Calculated properties

Within DFT-r2SCAN, NiAs-type NiBi in P63/mmc is found to have a ρ of 11.56 g/cm3, a cohesion energy of 3.44 eV atom⁻¹ and a DOS at EF of 0.63 per eV per atom.